Simulation summary

compound; symmetry; case; method; remark; result; expt.
AlCuBe₂Te₄; I4̄2m, tetragonal; -; SevenNet-l3i5 (machine-learned potential); -; "Voigt–Reuss–Hill shear modulus 24.33 GPa; E_VRH 62.15 GPa; C11 65.19 GPa; C12 36.64 GPa; C13 35.68 GPa; C33 72.25 GPa"; -
NbSnF₆; P2₁/c, monoclinic; -; r2SCAN+rVV10; -; "maximum local magnetic moment 0.45 Bohr magnetons; net magnetization 0.00 T; FM stabilisation energy against the most favourable competing order -2 meV per magnetic atom"; -
HgAgTeF; Pmma, orthorhombic; -; DFT (r2SCAN); -; "theoretical density 7.80 g/cc; signed distance to the hull of all other phases (positive above) 95 meV atom⁻¹; energy of cohesion 2.30 eV atom⁻¹"; -
zinc-blende GaAs; -; Ga(As)-B(Ga) complex; DFT (r2SCAN); B_Ga–Ga_As can rearrange into a lower defect; "binding energy for B(Ga)[0] + Ga(As)[+] → (B(Ga)–Ga(As))[+] (energy cost of separating the pair) 0.44 eV; binding energy for B(Ga)[0] + Ga(As)[0] → (B(Ga)–Ga(As))[0] (energy cost of separating the pair) 0.46 eV; binding energy for B(Ga)[0] + Ga(As)[−] → (B(Ga)–Ga(As))[−] (energy cost of separating the pair) 0.42 eV"; -
PtRbCsTe₂; Imm2, orthorhombic; -; r2SCAN+rVV10; -; ΔEf -1.0 eV atom⁻¹; -
Er₂S₃O₁₂; Pbcn, orthorhombic; -; DFT (r2SCAN); -; VB1–VB2 splitting 0.00 eV; -
TiCa₂GeO₆; Fm3̄m, cubic; -; rigid-ion Morse (force field); -; average volume per atom 11 A^3/atom; -
TaMnBa₂O₆; I4/mmm, tetragonal; -; r2SCAN+U; -; "one-dimensional r.m.s. amplitude of vibration of barium atoms at 0 K 0.034 Å; one-dimensional r.m.s. amplitude of vibration of manganese atoms at 0 K 0.038 Å; one-dimensional r.m.s. amplitude of vibration of tantalum atoms at 0 K 0.026 Å; one-dimensional r.m.s. amplitude of vibration of oxygen atoms at 0 K 0.057 Å"; -
Sb₂OS₂; P4/nmm, tetragonal; -; r2SCAN+rVV10 shifted to the HSE06 gap; -; "refractive index for 589 nm light polarised normal to the c axis 2.80; nc(589 nm) 3.47"; Sb2OS2 (kermesite, P-1): refractive index = 2.75 (at 589 nm, anisotropic crystal)
La2Ru4IrB4; Fmmm; -; DFT (r2SCAN); metallic, and in good metals electrons carry most of the heat; "B/G 2.26; longitudinal speed of sound 5.55 km s⁻¹; transverse acoustic velocity 2.93 km s⁻¹; Debye sound velocity vD 3.27 km s⁻¹; Debye temperature TD 401 K; minimum lattice thermal conductivity κ_min 1.1 W/(m K)"; -
Ni2Cu3Zn2; P-1; -; DFT (r2SCAN); -; "Ni 3d projected DOS at the Fermi level (states/eV per Ni atom) 0.80; Cu 3d projected DOS at the Fermi level (states/eV per Cu atom) 0.11; Zn 3d projected DOS at the Fermi level (states/eV per Zn atom) 0.010"; -
VMnNi4; C2/m; -; DFT (r2SCAN); -; "shear modulus 87.4 GPa; modulus of elasticity in tension 226 GPa; negative ratio of transverse to axial strain 0.29; theoretical density 8.39 g/cc; bulk modulus 181 GPa; universal anisotropy index A^U 1.7"; -
SnAgMg₂; P4/mmm, tetragonal; -; DFT (r2SCAN); -; avg. Im ε_inter for λ from 800 to 2500 nm 17; -
Zr₃GeO₈; I4̄2m, tetragonal; V(O) defect, on the 8i (0.21, 0.21, 0.41) site; DD-RSH-CAM; -; "zero-phonon line for hole capture in charge state -1 5.84 eV; relaxation energy for hole capture in charge state -1 0.88 eV; mean phonon energy Eph for capture of a hole by the -1 charge state 66 meV; Huang–Rhys factor S (lower bound, hole capture, q = -1) 13.3; classical barrier height Eb for nonradiative h⁺ capture at q = -1 7.02 eV; PL peak position for radiative hole capture by the -1 charge state 4.96 eV"; -
CaMg2As2; P-3m1; -; DFT (r2SCAN); -; "one-dimensional r.m.s. amplitude of vibration of calcium atoms at 0 K 0.054 Å; one-dimensional r.m.s. amplitude of vibration of magnesium atoms at 0 K 0.057 Å; one-dimensional r.m.s. amplitude of vibration of arsenic atoms at 0 K 0.042 Å"; -
Nb2RhZn; Pmmm; -; DFT (r2SCAN); -; "absorption cross section per particle volume (C_abs/V) for a small sphere immersed in water, 400 to 700 nm 13 μm²/μm³; absorption cross section per particle volume (C_abs/V) for a small sphere immersed in water, 700 to 1350 nm 4.4 μm²/μm³"; -